[PBE+U] CrYCa₃O₆ in R-3c, #167: cell volume (hexagonal axes) = 855.4 Å³, number of formula units Z = 6
[r2SCAN+rVV10] BeRbBr₃ in C2/m, #12: cell volume V = 589.2 Å³, number of atoms in the cell = 20